DFT results

Compound  Symmetry  System  Theory  Remark  Lattice thermal conductivity along the a axis [W/m·K]  b-axis lattice thermal conductivity [W/m·K]  κ_lat (c axis) [W/m·K]
silver cobalt chromium sulfide (Ag2CoCr2S6)  C2/m  at 300 K  DFT (r2SCAN)  metallic, and in good metals electrons carry most of the heat; the lattice part leaves out scattering by electrons, so may be too high  6.5  6.1  8.8